First-principles data

Pd2Ni2GeSi3 in Pm
functional: PBE
volume of the unit cell: 112.7 Å³
number of atoms in the cell: 8